Simulation summary

Q: What does r2SCAN+rVV10 give for C22H44N2O4 [No. 2]?
A: The energy separation ΔE to the next valence band is 0.01 eV.

Task: estimate the r2SCAN+rVV10 result for SbPoCl [No. 156].
Answer: energy separation ΔE to the next valence band 0.85 eV

Q: What does r2SCAN+rVV10 give for BaAgScTe2Se [Cmcm]?
A: The energy separation ΔE to the next valence band is 0.10 eV.

Task: estimate the r2SCAN+rVV10 result for CsLiPb2Cl6 [No. 1].
Answer: energy separation ΔE to the next valence band 1.05 eV

Q: What does r2SCAN+rVV10 give for RbKHgCl4 [No. 11]?
A: The energy separation ΔE to the next valence band is 0.00 eV.

Task: estimate the r2SCAN result for CaBiO2I [No. 63].
Answer: energy separation ΔE to the next valence band 0.00 eV

Q: What does r2SCAN give for Y2CrO6 [No. 121]?
A: The energy separation ΔE to the next valence band is 0.06 eV.

Task: estimate the r2SCAN result for In5GaS7 [No. 11].
Answer: energy separation ΔE to the next valence band 0.44 eV

Task: estimate the r2SCAN result for Y2O2(O2) [No. 12].
Answer: energy separation ΔE to the next valence band 0.06 eV

Task: estimate the r2SCAN result for Zn2Ga2O5 [No. 160].
Answer: energy separation ΔE to the next valence band 0.00 eV

Task: estimate the r2SCAN result for NaHSO4·H2O [No. 9].
Answer: energy separation ΔE to the next valence band 0.00 eV

Q: What does r2SCAN+rVV10 give for RaSrS2 [R-3m]?
A: The energy separation ΔE to the next valence band is 0.00 eV.

Q: What does r2SCAN give for RbAgO2 [No. 63]?
A: The energy separation ΔE to the next valence band is 0.00 eV.

Q: What does r2SCAN+rVV10 give for BaSe2S [No. 113]?
A: The energy separation ΔE to the next valence band is 0.00 eV.

Task: estimate the r2SCAN+rVV10 result for Rb2TlGe2Cl7 [No. 12].
Answer: energy separation ΔE to the next valence band 0.45 eV

Q: What does r2SCAN give for SrUO2(SeO3)2 [P-1]?
A: The energy separation ΔE to the next valence band is 0.02 eV.

Q: What does r2SCAN+rVV10 give for Ag(XeF2)2(PF6) [I4/mcm]?
A: The energy separation ΔE to the next valence band is 0.00 eV.

Q: What does r2SCAN give for Sr2ZnMoN4 [No. 59]?
A: The energy separation ΔE to the next valence band is 0.00 eV.

Q: What does r2SCAN give for AgSb3S5 [No. 12]?
A: The energy separation ΔE to the next valence band is 0.18 eV.

Q: What does r2SCAN give for InGa3N4 [No. 156]?
A: The energy separation ΔE to the next valence band is 0.00 eV.

Q: What does r2SCAN give for Na2Li2PbO4 [No. 12]?
A: The energy separation ΔE to the next valence band is 0.00 eV.

Task: estimate the r2SCAN+rVV10 result for C15H14INO [No. 4].
Answer: energy separation ΔE to the next valence band 0.00 eV

Task: estimate the r2SCAN+rVV10 result for C3H5ClN2O [No. 14].
Answer: energy separation ΔE to the next valence band 0.00 eV

Q: What does r2SCAN give for Rb2CdP2O6 [No. 166]?
A: The energy separation ΔE to the next valence band is 0.90 eV.

Q: What does r2SCAN+rVV10 give for Na2Ag2ThSe4 [C2/m]?
A: The energy separation ΔE to the next valence band is 0.47 eV.

Task: estimate the r2SCAN result for Na2O2 [P-62m].
Answer: energy separation ΔE to the next valence band 0.00 eV

Q: What does r2SCAN+rVV10 give for CuIn3P2Te2 [No. 115]?
A: The energy separation ΔE to the next valence band is 0.00 eV.

Q: What does r2SCAN+rVV10 give for Ag2AlSbSe4 [No. 1]?
A: The energy separation ΔE to the next valence band is 0.36 eV.

Q: What does r2SCAN+rVV10 give for BaAg2SnSeS3 [No. 1]?
A: The energy separation ΔE to the next valence band is 1.74 eV.

Task: estimate the r2SCAN+rVV10 result for Be(IO3)2 [No. 15].
Answer: energy separation ΔE to the next valence band 0.00 eV

Task: estimate the r2SCAN result for Na2RhO2F [P-3m1].
Answer: energy separation ΔE to the next valence band 0.00 eV

Q: What does r2SCAN give for Rb2CdCr2O8·2H2O [P-1]?
A: The energy separation ΔE to the next valence band is 0.03 eV.